formula; space group; theory; average distance from the Br site to its 5 nearest neighbors [Å]
C4H14Br2CoN2O6; P21/c; PBEsol; 2.461